DFT results

Task: estimate the r²SCAN result for MgHgP2O7 (P-1, #2).
Answer: mean electron effective mass 0.63 m_e

Q: What does TASK give for NaGaS2 (I-42d) (on the lattice of AgGaS2)?
A: The mean electron effective mass is 0.75 m_e.

Task: estimate the HSE result for LiAuH2 (R-3m, #166).
Answer: mean electron effective mass 0.12 m_e

Task: estimate the r2SCAN+rVV10 result for Ba6As3N (R-3).
Answer: mean electron effective mass 0.32 m_e

Q: What does r2SCAN+U give for K3Ni2PaO6 (C2/m)?
A: The mean electron effective mass is 31.00 m_e.

Task: estimate the HSE06+D3(BJ) result for C12H12N2Te2 (P-1, #2) (+3% [001] uniaxial strain).
Answer: mean electron effective mass 1.03 m_e

Task: estimate the r2SCAN+rVV10 result for Rb3K2AgBr6 (C2/m, #12).
Answer: mean electron effective mass 0.40 m_e

Task: estimate the mBEEF result for low cristobalite (SiO2).
Answer: mean electron effective mass 0.56 m_e
In experiments on SiO2 (amorphous), the electron mass is 0.5 m_e (film, tunnelling effective mass, thermally grown thin oxide, Fowler-Nordheim tunnelling).

Q: What does r2SCAN+U give for MnPuF6 (Fm-3m, #225)?
A: The mean electron effective mass is 4.80 m_e.

Task: estimate the r2SCAN+U result for MnAlF5 (C2/c).
Answer: mean electron effective mass 0.59 m_e

Q: What does r²SCAN give for Cs2AlHF4 (P4/mmm, #123)?
A: The mean electron effective mass is 0.86 m_e.

Task: estimate the r2SCAN+U result for CsMnCl3·2H2O (Pcca).
Answer: mean electron effective mass 0.46 m_e

Task: estimate the r2SCAN+rVV10 result for C10H17NO5S (P-1).
Answer: mean electron effective mass 16.00 m_e

Q: What does r2SCAN+rVV10 give for K2NaCdCl5 (Cmc2_1, #36)?
A: The mean electron effective mass is 0.52 m_e.

Task: estimate the r2SCAN+U result for PbUCl6 (P-31c, #163).
Answer: mean electron effective mass 11.00 m_e

Task: estimate the r²SCAN result for HgRh2Se4 (Fd-3m).
Answer: mean electron effective mass 0.31 m_e

Q: What does EV93 give for Cs2SrZn2S4 (C2/m, #12)?
A: The mean electron effective mass is 0.36 m_e.

Q: What does r²SCAN give for LaInO3 (P21/m)?
A: The mean electron effective mass is 0.49 m_e.

Task: estimate the r²SCAN result for Rb4KNaBi2 (P-6m2, #187) (remark: doubtful: the gap is so narrow that the bands may be inverted).
Answer: mean electron effective mass 0.10 m_e

Q: What does r²SCAN give for PbGaBO4 (Pnma)?
A: The mean electron effective mass is 0.75 m_e.

Task: estimate the r2SCAN+rVV10 result for Li2HfI6 (R-3).
Answer: mean electron effective mass 2.10 m_e

Q: What does GGA-PBEsol give for InGa5P6 (R3, #146)?
A: The mean electron effective mass is 0.16 m_e.

Q: What does r2SCAN+U give for Fe2ScOsO8 (Cmmm)?
A: The mean electron effective mass is 1.30 m_e.

Task: estimate the r2SCAN+U result for Mn5Cr4O12 (P-1).
Answer: mean electron effective mass 8.80 m_e

Q: What does HISS+SOC give for Ba2Lu2O5 (P4/mmm)?
A: The mean electron effective mass is 0.70 m_e.

Q: What does r2SCAN+rVV10 give for CsAlTe2 (C2/c, #15)?
A: The mean electron effective mass is 0.71 m_e.

Task: estimate the r2SCAN+D4 result for Cs4AgAuPAs (Cm, #8).
Answer: mean electron effective mass 0.40 m_e

Task: estimate the r²SCAN result for Ra2LuRuO6 (Fm-3m, #225).
Answer: mean electron effective mass 0.87 m_e

Task: estimate the r²SCAN result for AgAlGeS4 (I-4, #82) (+2% [001] uniaxial strain, lateral dimensions fixed) (remark: doubtful).
Answer: mean electron effective mass 0.39 m_e

Task: estimate the r²SCAN result for Pb2HgSnS4 (R-3m).
Answer: mean electron effective mass 0.25 m_e

Task: estimate the r²SCAN result for Lu15ScO24 (C2).
Answer: mean electron effective mass 0.47 m_e

Q: What does r²SCAN give for RaHfF6 (R-3m)?
A: The mean electron effective mass is 0.74 m_e.